With PET-OMat, harmonic, on a structure that the potential relaxed and DFT didn't, we obtain for Cu₃O₃Sr [Cmmm] an upper-to-lower edge frequency ratio of the lowest phonon band gap (machine-learning potential, 1 if no gap) of 1.04, a zero-point energy from a machine-learned potential of 45.0 meV per atom and a MLIP vibrational entropy S_vib at 298 K of 191.1 J/(mol K).
With r2SCAN+rVV10, we obtain for CrPSSe₃ [C2/m] a constant-volume heat capacity at 50 K of 37.8 J/(mol K), a constant-volume heat capacity at 100 K of 79.8 J/(mol K), a constant-volume heat capacity at 200 K of 119.4 J/(mol K), a constant-volume heat capacity at 298 K of 133.8 J/(mol K), a constant-volume heat capacity at 600 K of 145.2 J/(mol K) and a constant-volume heat capacity at 1000 K of 148.2 J/(mol K).
With r2SCAN, harmonic, at constant volume, we obtain for O₅SbV [Cc] a harmonic vibrational heat capacity at 298 K calculated with r2SCAN of 127.4 J/(mol K).
Calculations on Zr3O3N2 [Cmcm] with r2SCAN yield a constant-volume heat capacity at 50 K of 16.8 J/(mol K), a constant-volume heat capacity at 100 K of 56.0 J/(mol K), a constant-volume heat capacity at 200 K of 116.8 J/(mol K), a constant-volume heat capacity at 298 K of 149.6 J/(mol K), a constant-volume heat capacity at 600 K of 184.0 J/(mol K) and a constant-volume heat capacity at 1000 K of 193.6 J/(mol K).
Calculations on FePtRh₂ [Pmm2] with r2SCAN yield a distance to the convex hull of 86 meV per atom, an E_coh of 5.43 eV/atom, an electronic DOS g(EF) of 1.13 per eV per atom, a bare Sommerfeld coefficient of 10.68 mJ/(mol K²), a mass density of 13.64 g/cm^3 and an energy of formation including the spin-orbit interaction of -0.122 eV/atom.
Calculations on Ca₂Ge₄Pt₃Zn [P4̄m2] with r2SCAN yield a distance to the convex hull of 26 meV per atom, an E_coh of 4.55 eV/atom, an electronic DOS g(EF) of 0.39 per eV per atom, a bare Sommerfeld coefficient of 9.2 mJ/(mol K²), a mass density of 9.02 g/cm^3 and an energy of formation including the spin-orbit interaction of -0.723 eV/atom.
With PET-MAD, harmonic, at constant volume, on a structure that the potential relaxed and DFT didn't, we obtain for Ge₃Ti [P2₁/m] a lattice specific heat Cv at 298 K (harmonic phonons, ML potential) of 92.4 J/(mol K).
With r2SCAN, we obtain for BaAg2InGe [Imm2] a distance to the convex hull of 24 meV per atom, an E_coh of 3.19 eV/atom, an electronic DOS g(EF) of 0.42 per eV per atom, a bare Sommerfeld coefficient of 4.95 mJ/(mol K²) and a mass density of 7.21 g/cm^3.
With PBEsol, harmonic, we obtain for GdVB4 [Pbam] a ratio of upper to lower edge frequency of the lowest phonon band gap (PBEsol, 1 if no gap) of 1.05, a PBEsol zero-point energy of 88.8 meV per atom, a vibrational contribution to the entropy at T = 298 K from DFT-PBEsol of 79.2 J/(mol K) and a harmonic volumetric specific heat at 298 K calculated with PBEsol of 2.705 MJ/(m³·K).
Calculations on Mg₃Rh₄Sn₄ [Immm] with r2SCAN yield a distance to the convex hull of 114 meV per atom, an E_coh of 4.05 eV/atom, an electronic DOS g(EF) of 0.50 per eV per atom, a bare Sommerfeld coefficient of 13.0 mJ/(mol K²), a mass density of 7.88 g/cm^3 and an energy of formation including the spin-orbit interaction of -0.413 eV/atom.
With r2SCAN, we obtain for Al₃CrSc₃Si₂ [P6̄2m] a distance to the convex hull of 25 meV per atom, an E_coh of 4.55 eV/atom, an electronic DOS g(EF) of 0.30 per eV per atom, a bare Sommerfeld coefficient of 6.39 mJ/(mol K²) and a mass density of 3.47 g/cm^3.
Calculations on Mg₂SSe [Pna2₁] with r2SCAN, harmonic, at constant volume yield a harmonic vibrational heat capacity at 298 K calculated with r2SCAN of 89.6 J/(mol K).
Calculations on CuTe₂Ti₆ [P6̄2m] with PBEsol+DMFT yield a Sommerfeld coefficient γ of 15.075 mJ/(mol K²).
Calculations on BiScSe₃ [P2₁/m] with r2SCAN+rVV10 yield a constant-volume heat capacity at 50 K of 51.0 J/(mol K), a constant-volume heat capacity at 100 K of 91.5 J/(mol K), a constant-volume heat capacity at 200 K of 114.0 J/(mol K), a constant-volume heat capacity at 298 K of 120.0 J/(mol K), a constant-volume heat capacity at 600 K of 123.5 J/(mol K) and a constant-volume heat capacity at 1000 K of 124.5 J/(mol K).
Calculations on W–Ni–Si–P metallic glass (40 at.% W, 25 at.% Ni, 10 at.% Si and 25 at.% P) with r2SCAN (remark: a learned potential made the glass) yield a S_vib(300 K) of 3.58 k_B per atom and an energy of zero-point motion of 39.9 meV per atom.
With r2SCAN, we obtain for AgBi₂O₈Ru [Cmmm] a constant-volume heat capacity at 50 K of 47 J/(mol K), a constant-volume heat capacity at 100 K of 114 J/(mol K), a constant-volume heat capacity at 200 K of 203 J/(mol K), a constant-volume heat capacity at 298 K of 245 J/(mol K), a constant-volume heat capacity at 600 K of 283 J/(mol K) and a constant-volume heat capacity at 1000 K of 294 J/(mol K).